Task: estimate the DFT-HSE06 result for C₁₀H₁₃O₁₁Pr (#2) (remark: 4f levels left out).
Answer: computed energy gap 4.30 eV

Task: estimate the r²SCAN+rVV10 result for Pd₂AsSe (#187).
Answer: computed energy gap 0.00 eV

Task: estimate the DFT-HSE06 result for Y6InSnC2 (Fm-3m).
Answer: computed energy gap 0.00 eV

Q: What does DFT-r2SCAN give for VO2 (I4/m)?
A: The computed energy gap is 0.00 eV.
Measurements on VO2 (phase not stated) find a band gap of 0.67 eV (semiconducting state, below transition).

Task: estimate the DFT-HSE06 result for a (010) slab of CaCuIn₂ (#63) (10.6 Å film).
Answer: computed energy gap 0.00 eV

Task: estimate the DFT-HSE06 result for Ca₂MgTaO₅F (#7).
Answer: computed energy gap 6.29 eV

Q: What does DFT-HSE06 give for ZnReF₆ (#148)?
A: The computed energy gap is 4.05 eV.

Task: estimate the DFT-HSE06 result for AgAlS₂ (#156).
Answer: computed energy gap 2.85 eV
In experiments on AgAlS2 (chalcopyrite, I-42d), the band gap is 3.13 eV.

Q: What does r²SCAN+rVV10 give for AgCd₂AlSe₄ (#121)?
A: The computed energy gap is 1.28 eV.

Task: estimate the r²SCAN+rVV10 result for 3R-InSe (at 4 GPa).
Answer: computed energy gap 0.94 eV
Experimentally, InSe (γ, R3m) at ambient pressure has a band gap of 1.25 eV (single crystal, 298 K, PL peak energy, exfoliated multilayer flake about 20 nm thick, photoluminescence).

Task: estimate the HSE03 result for RbVN₂ (#227).
Answer: computed energy gap 1.10 eV

Task: estimate the DFT-HSE06 result for PrGeBO5 (P31) (remark: 4f levels left out).
Answer: computed energy gap 6.04 eV